Computed values

PBEsol run on Zr4Ir4Si3Ge (Pm) finished: conventional cell volume = 191.5 Å³, number of formula units Z = 1